Simulation summary

RbFeCr2O8 (No. 62) by r²SCAN+U → Bader partial charge averaged over Rb sites 0.91 e, Bader partial charge averaged over Fe sites 2.04 e, Bader partial charge averaged over Cr sites 2.21 e, Bader partial charge averaged over O sites -0.92 e
CuPuGeTe3 (No. 11) by r²SCAN+rVV10 → Bader partial charge averaged over Cu sites 0.12 e, Bader partial charge averaged over Pu sites 1.52 e, Bader partial charge averaged over Ge sites 0.53 e, Bader partial charge averaged over Te sites -0.72 e
La3Ir7Zn2 (R-3m) by r²SCAN → Bader partial charge averaged over La sites 1.55 e, Bader partial charge averaged over Ir sites -0.76 e, Bader partial charge averaged over Zn sites 0.34 e
ScPd4Cu (No. 65) by r²SCAN → Bader partial charge averaged over Sc sites 1.64 e, Bader partial charge averaged over Pd sites -0.40 e, Bader partial charge averaged over Cu sites -0.03 e
C11H12N2O2 (P21) by r²SCAN+rVV10 → Bader partial charge averaged over C sites 0.33 e, Bader partial charge averaged over H sites 0.13 e, Bader partial charge averaged over O sites -1.26 e, Bader partial charge averaged over N sites -1.33 e
Al2Np2O5 (No. 123) by r²SCAN+U → Bader partial charge averaged over Al sites 2.10 e, Bader partial charge averaged over Np sites 1.93 e, Bader partial charge averaged over O sites -1.61 e
KNaS (No. 62) by r²SCAN → Bader partial charge averaged over K sites 0.78 e, Bader partial charge averaged over Na sites 0.82 e, Bader partial charge averaged over S sites -1.60 e
Pt4Ga3Ge (No. 6) by r²SCAN → Bader partial charge averaged over Pt sites -0.77 e, Bader partial charge averaged over Ga sites 0.81 e, Bader partial charge averaged over Ge sites 0.67 e
Mg3Au12Ga (No. 123) by r²SCAN → Bader partial charge averaged over Mg sites 1.65 e, Bader partial charge averaged over Au sites -0.47 e, Bader partial charge averaged over Ga sites 0.67 e
β-Mg3As2 (P-3m1) by r²SCAN → Bader partial charge averaged over Mg sites 1.62 e, Bader partial charge averaged over As sites -2.43 e
Pd2ZnBi (No. 123) by r²SCAN → Bader partial charge averaged over Pd sites -0.40 e, Bader partial charge averaged over Zn sites 0.49 e, Bader partial charge averaged over Bi sites 0.32 e
ThRhSiH (No. 129) by r²SCAN → Bader partial charge averaged over Th sites 1.88 e, Bader partial charge averaged over Rh sites -1.02 e, Bader partial charge averaged over Si sites -0.15 e, Bader partial charge averaged over H sites -0.71 e
BaAgP3O9 (No. 19) by r²SCAN → Bader partial charge averaged over Ag sites 0.76 e, Bader partial charge averaged over Ba sites 1.73 e, Bader partial charge averaged over P sites 3.85 e, Bader partial charge averaged over O sites -1.56 e
CaPd3PtB (No. 191) by r²SCAN → Bader partial charge averaged over Ca sites 1.46 e, Bader partial charge averaged over Pd sites -0.32 e, Bader partial charge averaged over Pt sites -0.66 e, Bader partial charge averaged over B sites 0.17 e
quadruple perovskite Cu3CdFe4O12 by r²SCAN+U → Bader partial charge averaged over Cu sites 1.30 e, Bader partial charge averaged over Cd sites 1.38 e, Bader partial charge averaged over Fe sites 1.96 e, Bader partial charge averaged over O sites -1.09 e
Ag14ZnSi (No. 38) by r²SCAN → Bader partial charge averaged over Ag sites -0.02 e, Bader partial charge averaged over Zn sites 0.33 e, Bader partial charge averaged over Si sites -0.03 e